Within r2SCAN, Cr5Rh6Sb in C2/m is found to have a number of electrons in occupied 5p states per Sb atom of 3.3 and a DOS-weighted average of E − E_F over occupied Sb 5p states of -4.93 eV.
Within r2SCAN, Ti2CoPt in P4/mmm, #123 is found to have a number of electrons in occupied 3d states per Ti atom of 2.9, a DOS-weighted average of E − E_F over occupied Ti 3d states of -2.31 eV, a number of electrons in occupied 3d states per Co atom of 7.8, a DOS-weighted average of E − E_F over occupied Co 3d states of -2.70 eV, a number of electrons in occupied 5d states per Pt atom of 8.9 and a DOS-weighted average of E − E_F over occupied Pt 5d states of -4.26 eV.
C15H15ClF3NO3S in P-1, #2 was studied in r²SCAN+rVV10, where its number of electrons in occupied 2p states per C atom equals 2.6, its VBM-referenced center of mass of the occupied C 2p partial DOS equals -5.14 eV, its number of electrons in occupied 1s states per H atom equals 0.6, its VBM-referenced center of mass of the occupied H 1s partial DOS equals -5.43 eV, its number of electrons in occupied 2p states per O atom equals 4.5 and its VBM-referenced center of mass of the occupied O 2p partial DOS equals -3.89 eV.
Fr2PdS2 in Immm, #71 was studied in r²SCAN+rVV10, where its number of electrons in occupied 4d states per Pd atom equals 8.9, its VBM-referenced center of mass of the occupied Pd 4d partial DOS equals -2.49 eV, its number of electrons in occupied 3p states per S atom equals 4.9 and its VBM-referenced center of mass of the occupied S 3p partial DOS equals -2.42 eV.
Within r2SCAN, Ti3V13 in Amm2 is found to have a number of electrons in occupied 3d states per Ti atom of 3.0, a DOS-weighted average of E − E_F over occupied Ti 3d states of -1.45 eV, a number of electrons in occupied 3d states per V atom of 3.9 and a DOS-weighted average of E − E_F over occupied V 3d states of -1.57 eV.
Y5ZrIr6 in Cmmm, #65 was studied in r2SCAN, where its number of electrons in occupied 4d states per Y atom equals 2.1, its DOS-weighted average of E − E_F over occupied Y 4d states equals -3.05 eV, its number of electrons in occupied 4d states per Zr atom equals 2.8, its DOS-weighted average of E − E_F over occupied Zr 4d states equals -3.26 eV, its number of electrons in occupied 5d states per Ir atom equals 8.1 and its DOS-weighted average of E − E_F over occupied Ir 5d states equals -2.78 eV.
Within r2SCAN, Er(ClO4)3·H2O in P-1, #2 is found to have a number of electrons in occupied 2p states per O atom of 4.7 and a VBM-referenced center of mass of the occupied O 2p partial DOS of -2.85 eV.
Within r2SCAN, CaMgZnAl in F-43m is found to have a number of electrons in occupied 3d states per Zn atom of 10, a DOS-weighted average of E − E_F over occupied Zn 3d states of -7.43 eV, a number of electrons in occupied 3p states per Al atom of 3.4 and a DOS-weighted average of E − E_F over occupied Al 3p states of -1.95 eV.
K4BiPu3Se8 in R-3m was studied in r²SCAN+rVV10, where its number of electrons in occupied 3p states per K atom equals 6.0, its VBM-referenced center of mass of the occupied K 3p partial DOS equals -14.01 eV, its number of electrons in occupied 6s states per Bi atom equals 2.0, its VBM-referenced center of mass of the occupied Bi 6s partial DOS equals -10.47 eV, its number of electrons in occupied 6p states per Bi atom equals 2.2 and its number of electrons in occupied 6d states per Pu atom equals 2.0.
Within r2SCAN, WNi2RhPt2 in Pmc21 is found to have a number of electrons in occupied 5d states per Pt atom of 8.9 and a DOS-weighted average of E − E_F over occupied Pt 5d states of -3.87 eV.
Within r2SCAN, Ca3Pd3Ga2 in Cmcm is found to have a number of electrons in occupied 4d states per Pd atom of 9.5, a DOS-weighted average of E − E_F over occupied Pd 4d states of -3.16 eV, a number of electrons in occupied 4s states per Ga atom of 1.5, a DOS-weighted average of E − E_F over occupied Ga 4s states of -6.26 eV, a number of electrons in occupied 4p states per Ga atom of 2.5 and a DOS-weighted average of E − E_F over occupied Ga 4p states of -2.56 eV.
TaNb2In in P4/mmm, #123 was studied in r2SCAN, where its number of electrons in occupied 5p states per In atom equals 2.3 and its DOS-weighted average of E − E_F over occupied In 5p states equals -2.81 eV.
Within r2SCAN, Zr3GeN in Cmcm is found to have a number of electrons in occupied 4d states per Zr atom of 2.9, a DOS-weighted average of E − E_F over occupied Zr 4d states of -2.20 eV, a number of electrons in occupied 4s states per Ge atom of 1.3, a DOS-weighted average of E − E_F over occupied Ge 4s states of -9.00 eV, a number of electrons in occupied 4p states per Ge atom of 3.1 and a DOS-weighted average of E − E_F over occupied Ge 4p states of -2.78 eV.
Within r2SCAN, Ti2Mn4Ga3C3 in C2/c is found to have a number of electrons in occupied 3d states per Ti atom of 2.9, a DOS-weighted average of E − E_F over occupied Ti 3d states of -2.62 eV, a number of electrons in occupied 3d states per Mn atom of 5.6, a DOS-weighted average of E − E_F over occupied Mn 3d states of -2.90 eV, a number of electrons in occupied 4s states per Ga atom of 1.2 and a DOS-weighted average of E − E_F over occupied Ga 4s states of -6.77 eV.
HfTa5Nb6 in Immm, #71 was studied in r2SCAN, where its number of electrons in occupied 5d states per Hf atom equals 3.0, its DOS-weighted average of E − E_F over occupied Hf 5d states equals -1.62 eV, its number of electrons in occupied 5d states per Ta atom equals 4.0, its DOS-weighted average of E − E_F over occupied Ta 5d states equals -1.62 eV, its number of electrons in occupied 4d states per Nb atom equals 4.3 and its DOS-weighted average of E − E_F over occupied Nb 4d states equals -1.67 eV.
Within r²SCAN+rVV10, Sr3CeTh2As6 in C2/m is found to have a number of electrons in occupied 5d states per Ce atom of 2.2, a number of electrons in occupied 4f states per Ce atom of 1.0, a VBM-referenced center of mass of the occupied Ce 4f partial DOS of -0.54 eV, a number of electrons in occupied 6d states per Th atom of 2.5, a number of electrons in occupied 5f states per Th atom of 0.5 and a VBM-referenced center of mass of the occupied Th 5f partial DOS of -0.82 eV.
La3Ni4Cu2 in C2/m, #12 was studied in r2SCAN, where its number of electrons in occupied 5d states per La atom equals 2.3, its DOS-weighted average of E − E_F over occupied La 5d states equals -2.44 eV, its number of electrons in occupied 4f states per La atom equals 0.2, its DOS-weighted average of E − E_F over occupied La 4f states equals -1.81 eV, its number of electrons in occupied 3d states per Ni atom equals 8.9 and its DOS-weighted average of E − E_F over occupied Ni 3d states equals -1.68 eV.
AgZn2GaSe4 in I-42m, #121 was studied in r2SCAN, where its number of electrons in occupied 4d states per Ag atom equals 9.9, its VBM-referenced center of mass of the occupied Ag 4d partial DOS equals -2.98 eV, its number of electrons in occupied 3d states per Zn atom equals 10, its VBM-referenced center of mass of the occupied Zn 3d partial DOS equals -6.68 eV, its number of electrons in occupied 4s states per Ga atom equals 1.0 and its VBM-referenced center of mass of the occupied Ga 4s partial DOS equals -7.60 eV.
Within r2SCAN, ZrMnCoP2 in I-4m2 is found to have a number of electrons in occupied 4d states per Zr atom of 3.2, a DOS-weighted average of E − E_F over occupied Zr 4d states of -3.31 eV, a number of electrons in occupied 3d states per Mn atom of 6.2, a DOS-weighted average of E − E_F over occupied Mn 3d states of -2.10 eV, a number of electrons in occupied 3d states per Co atom of 8.0 and a DOS-weighted average of E − E_F over occupied Co 3d states of -2.59 eV.
Pd6ZnAl3 in P21/m, #11 was studied in r2SCAN, where its number of electrons in occupied 4d states per Pd atom equals 9.4, its DOS-weighted average of E − E_F over occupied Pd 4d states equals -3.50 eV, its number of electrons in occupied 3d states per Zn atom equals 10, its DOS-weighted average of E − E_F over occupied Zn 3d states equals -7.52 eV, its number of electrons in occupied 3p states per Al atom equals 2.1 and its DOS-weighted average of E − E_F over occupied Al 3p states equals -4.15 eV.
Within r2SCAN, BaAg3Ge in I4mm, #107 is found to have a number of electrons in occupied 5p states per Ba atom of 6.0, a DOS-weighted average of E − E_F over occupied Ba 5p states of -13.80 eV, a number of electrons in occupied 4d states per Ag atom of 9.8, a DOS-weighted average of E − E_F over occupied Ag 4d states of -4.85 eV, a number of electrons in occupied 4s states per Ge atom of 1.7 and a DOS-weighted average of E − E_F over occupied Ge 4s states of -8.43 eV.
Within r²SCAN+rVV10, Cs3Rb2BaBr6 in C2/m, #12 is found to have a number of electrons in occupied 4p states per Br atom of 5.8 and a DOS-weighted average of E − E_F over occupied Br 4p states of -5.82 eV.
Ba3MnTi2O9 in P-3m1, #164 was studied in r²SCAN+U, where its number of electrons in occupied 5p states per Ba atom equals 5.9, its VBM-referenced center of mass of the occupied Ba 5p partial DOS equals -9.86 eV, its number of electrons in occupied 3d states per Mn atom equals 4.8, its VBM-referenced center of mass of the occupied Mn 3d partial DOS equals -3.96 eV, its number of electrons in occupied 3d states per Ti atom equals 2.0 and its VBM-referenced center of mass of the occupied Ti 3d partial DOS equals -2.98 eV.
Within r2SCAN, Sc6RuP2 in P-62m, #189 is found to have a number of electrons in occupied 3d states per Sc atom of 1.9, a DOS-weighted average of E − E_F over occupied Sc 3d states of -1.91 eV, a number of electrons in occupied 4d states per Ru atom of 7.5, a DOS-weighted average of E − E_F over occupied Ru 4d states of -2.49 eV, a number of electrons in occupied 3p states per P atom of 4.1 and a DOS-weighted average of E − E_F over occupied P 3p states of -3.69 eV.